Crystal	Symmetry	Method	Remark	κL,max/κL,min at 300 K from the r²SCAN+U phonon BTE	κ_lat along the lowest-conductivity axis (T = 300 K, BTE, r²SCAN+U) [W/m-K]	κl,avg (300 K, phonon BTE, r2SCAN+U) [W/m-K]
Ni3O4	Cmmm, orthorhombic	Boltzmann equation in r²SCAN+U	without scattering by spins	2.04	17.40	23.74